Within r2SCAN, a (210) slab of orthorhombic platinum silicide (space group Pnma) is found to have an E_surf of 1.32 J m-2.